Simulation summary

Crystal & Space group & Functional & Remark & Highest zone-center phonon frequency [cm-1] \\
\hline
tetragonal LiVN₂ & I4̄2d & DFT (PBEsol) & without LO-TO splitting & 905 \\